DFT results

Formula & Space group & Functional & Result \\
\hline
trigonal Nb$_{3}$K$_{2}$RbO$_{9}$ & #156 & HSE06 & conventional cell volume (15 atoms) 198.0 Å³ \\
antifluorite diiridium phosphide & - & PBEsol & conventional cell volume (12 atoms) 169.4 Å³ \\
Cr3Mn3Ge2 & P-6m2 & MACE-MPA-0 (machine-learned potential) & conventional cell volume 97.11 Å³; number of atoms in the cell 8 \\
hcp Al & P63/mmc & SevenNet-0 (machine-learned potential) & conventional cell volume (2 atoms) 32.91 Å³; volume per atom 16.46 Å³ \\
Sc$_{4}$PtPd$_{2}$Zn & C2/m & SevenNet-l3i5 (machine-learned potential) & conventional cell volume (16 atoms) 293.6 Å³ \\
ScSbO$_{3}$ & R3m & PBEsol & conventional cell volume (hexagonal axes, 15 atoms) 217.4 Å³ \\
Ti$_{3}$Ru & P4/mmm & SCAN & conventional cell volume (Z = 1) 62.48 Å³ \\
Li$_{2}$SnTe$_{3}$ & Imm2 & LDA & conventional cell volume (12 atoms) 362.9 Å³ \\
Nb$_{3}$Te & Pm$\bar{3}$n & r2SCAN & conventional cell volume (Z = 2) 146.3 Å³ \\
NaSb & P21/c & HSE06 & conventional cell volume 476.6 Å³; number of atoms in the cell 16; volume per atom 29.79 Å³ \\
Ir$_{5}$Ni$_{3}$ & I$\bar{4}$m2 & MACE-MPA-0 (machine-learned potential) & conventional cell volume (Z = 2) 213.4 Å³ \\
VGa$_{2}$ & P6$_{2}$22 & r2SCAN & conventional cell volume (9 atoms) 133.4 Å³ \\
PtPN & P2$_{1}$3 & MS-PBEl & conventional cell volume (12 atoms) 146.6 Å³ \\
CaLaIn$_{4}$ & Imm2 & r2SCAN & conventional cell volume (Z = 2) 335.5 Å³; volume per atom 27.96 Å³ \\
NaCuMnCl$_{6}$ & P312 & r²SCAN+U & conventional cell volume 208.3 Å³; number of atoms in the cell 9 \\
RbNaMgO2 & C2/c & r2SCAN & conventional cell volume (20 atoms) 316.3 Å³ \\